{"compound": "glassy InSnSe (atomic ratio In:Sn:Se = 11:7:82)", "method": "r2SCAN+rVV10", "remark": "a learned potential made the glass", "density [g/cm³]": 4.80}
{"compound": "amorphous Si66B23Al6Zr5 oxynitride with 40% N", "method": "r2SCAN+rVV10", "remark": "a learned potential made the glass", "density [g/cm³]": 2.747, "Young's modulus [GPa]": 126.103, "mean coordination of the cations": 3.847, "mean bond length [Å]": 1.670, "formation energy [eV/atom]": -2.090}
{"compound": "glassy In16.7Sn11Zn8W2.3O62", "method": "r2SCAN+rVV10", "remark": "a learned potential made the glass", "density [g/cm³]": 6.664, "Young's modulus [GPa]": 99.674, "mean coordination of the cations": 5.395, "mean bond length [Å]": 2.084, "formation energy [eV/atom]": -1.781}
{"compound": "Ta2In2O5", "space_group": "Pm", "method": "r2SCAN meta-GGA", "density [g/cm³]": 7.15, "energy above competing phases [meV/atom]": 124, "cohesive energy [eV/atom]": 6.16, "states at Fermi level [per eV per atom]": 0.11}
{"compound": "Ni2Cr", "space_group": "C2/m", "method": "r2SCAN meta-GGA", "density [g/cm³]": 8.27, "energy above competing phases [meV/atom]": 131, "cohesive energy [eV/atom]": 4.11, "states at Fermi level [per eV per atom]": 0.85}
{"compound": "WMgPbCaO6", "space_group": "P2_1", "method": "r2SCAN+rVV10", "density [g/cm³]": 7.60, "energy above competing phases [meV/atom]": 13, "cohesive energy [eV/atom]": 5.86}
{"compound": "Pd3NiSr2As4", "space_group": "P-4m2", "method": "r2SCAN meta-GGA", "density [g/cm³]": 7.28}
{"compound": "CoPbNaH6", "space_group": "Cm", "method": "DFT (PBEsol)", "density [g/cm³]": 5.384, "mean distance to the nearest neighbour [Å]": 1.721, "lattice constant a [Å]": 8.176, "lattice constant b [Å]": 4.722, "lattice constant c [Å]": 4.716, "β of the conventional cell [°]": 90.15}
{"compound": "PdSe2I", "space_group": "Pmma", "method": "optB86b-vdW", "density [g/cm³]": 6.61, "energy above competing phases [meV/atom]": 26, "states at Fermi level [per eV per atom]": 0.32}
{"compound": "Sc4SiTe", "space_group": "C2/c", "method": "r2SCAN meta-GGA", "density [g/cm³]": 4.29}
{"compound": "Pt", "method": "DFT (PBEsol)", "density [g/cm³]": 21.57, "mean distance to the nearest neighbour [Å]": 2.769, "lattice constant a [Å]": 3.916, "mean distance from the Pt site to its 12 nearest neighbours [Å]": 2.769, "measured": "density 21.4 g/cm³ (cubic), a = 3.923 Å (cubic, 300 K)"}
{"compound": "NdInVN3", "space_group": "P21/c", "method": "r2SCAN meta-GGA", "density [g/cm³]": 5.92, "energy above competing phases [meV/atom]": 134, "states at Fermi level [per eV per atom]": 0.15}